DFT results

Formula	Space group	Functional	Result
Br1 Cl1 Cu2	P-4m2	PBE+SOC	unit cell volume 86.54 Å³; number of formula units Z 1
Ag1 Ga1 O4 Zn2	I-42m	SevenNet-0 (machine-learned potential)	cell volume (16 atoms) 211.3 Å³; volume per atom 13.21 Å³